Calculated properties

formula & symmetry & functional & remark & result \\
\hline
Zr₃CoSi₂ & Pnma & r²SCAN & - & magnetic moment per formula unit 0.00 μB \\
Sr2AlFeO6 & Fm-3m & BEEF-vdW & not the ground state & total moment μ_tot 3.05 μB per formula unit \\